DFT results

crystal; symmetry; method; result
Ni1 Sc3; Pnma; r2SCAN; "conventional cell volume 328.2 Å³; number of formula units Z 4"
ZrVNb2N4; P3m1; MACE-MPA-0 (machine-learned potential); "unit cell volume 85.43 Å³; number of formula units Z 1"